| formula | space group | case | method | remark | result |
|---|---|---|---|---|---|
| BaGeTeO₆ | P312, #149 | Te vacancy (V(Te)) | r²SCAN with HSE06 band edges | further charges may be stable | transition level above valence band (-3/-4) 4.48 eV; transition level below conduction band (-3/-4) 0.54 eV |
| TlLaGeSe4 | Pbca | V on Ge's site | HSE06 hybrid DFT | - | transition level above valence band (+1/0) 0.56 eV; transition level below conduction band (+1/0) 1.43 eV; transition level above valence band (0/-1) 0.96 eV; transition level below conduction band (0/-1) 1.03 eV |
| SnZnAsP | I2₁2₁2₁, #24 | Sb substituting for Sn (Sb(Sn)) | HSE06 hybrid DFT | - | transition level above valence band (+1/0) 1.14 eV; transition level below conduction band (+1/0) 0.00 eV |
| HfZrO4 | Pc | La on Hf's site next to W on Hf's site, an ordered alloy | r2SCAN meta-GGA | some electrons of La_Hf–W_Hf(-4) may be the host's own | transition level above valence band (-2/-4) 4.12 eV |
| CdSnSbP | Cc | C on Sb's site | r²SCAN+rVV10 with HSE06 band edges | - | transition level above valence band (0/-1) 0.02 eV; transition level below conduction band (0/-1) 0.57 eV |
| baddeleyite (ZrO₂) | - | P substituting for Zr (P(Zr)) | DD-RSH-CAM | - | transition level above valence band (+1/-1) 4.01 eV; transition level below conduction band (+1/-1) 2.27 eV |
| Li₃BS₃ | Pnma, #62 | Li vacancy (V(Li)), on the 8d position, fractional coordinates 0.17, 0.51, 0.6 | r²SCAN with HSE06 band edges | further charges may be stable | transition level above valence band (0/-1) 1.40 eV; transition level below conduction band (0/-1) 2.73 eV |
| 2H-AlN | - | Ti substituting for Al (Ti(Al)) | r²SCAN with HSE06 band edges | - | transition level above valence band (+1/0) 3.90 eV; transition level below conduction band (+1/0) 1.70 eV; transition level above valence band (0/-1) 5.02 eV; transition level below conduction band (0/-1) 0.58 eV |
| SnCu₂BaS₄ | P3₁21, #152 | antisite Cu on the Sn sublattice (Cu(Sn)) | HSE06 hybrid DFT | further charges may be stable | transition level above valence band (+1/-1) 0.38 eV; transition level below conduction band (+1/-1) 1.22 eV; transition level above valence band (-1/-2) 0.71 eV; transition level below conduction band (-1/-2) 0.89 eV |
| Cd₃HgS₄ | P4̄3m, #215 | antisite S on the Hg sublattice (S(Hg)) | r²SCAN+rVV10 with HSE06 band edges | - | transition level above valence band (-1/-2) 1.57 eV; transition level below conduction band (-1/-2) 0.09 eV |
| Mg2Ti3O8 | P63mc | Mg on Ti's site | HSE06 hybrid DFT | - | transition level above valence band (0/-1) 1.20 eV; transition level below conduction band (0/-1) 3.20 eV; transition level above valence band (-1/-2) 1.50 eV; transition level below conduction band (-1/-2) 2.89 eV |
| ferroelectric orthorhombic HfO₂ | - | Ta-Al pair (Ta(Hf)–Al(Hf)) | r2SCAN meta-GGA | some electrons of Al_Hf–Ta_Hf(-6) may be the host's own; Al_Hf–Ta_Hf(-6) may not be converged; some electrons of Al_Hf–Ta_Hf(-8) may be the host's own; Al_Hf–Ta_Hf(-8) may not be converged | transition level above valence band (-6/-8) 5.13 eV |
| cubic Y₂O₃ | - | Na substituting for Y (Na(Y)), position 8a, x/a = 0, y/b = 0, z/c = 0 | DD-RSH-CAM | - | transition level above valence band (-1/-2) 2.49 eV; transition level below conduction band (-1/-2) 4.57 eV |
| In₂Ca₃As₄ | Pnnm, #58 | La substituting for Ca (La(Ca)), 4g (0.28, 0.2, 0) | r²SCAN+rVV10 with HSE06 band edges | - | transition level above valence band (+1/0) 0.87 eV; transition level below conduction band (+1/0) 0.01 eV |
| YBiP₂O₈ | I4̄m2, #119 | Pb substituting for Bi (Pb(Bi)) | r²SCAN with HSE06 band edges | - | transition level above valence band (+1/0) 1.32 eV; transition level below conduction band (+1/0) 4.92 eV; transition level above valence band (0/-1) 1.48 eV; transition level below conduction band (0/-1) 4.76 eV |
| 4H-SiC | - | Pb substituting for C (Pb(C)), 2b site (1/3, 2/3, 0.44) | DD-RSH-CAM | - | transition level above valence band (+3/+2) 0.44 eV; transition level below conduction band (+3/+2) 2.92 eV; transition level above valence band (+2/+1) 0.78 eV; transition level below conduction band (+2/+1) 2.57 eV; transition level above valence band (+1/0) 1.26 eV; transition level below conduction band (+1/0) 2.10 eV |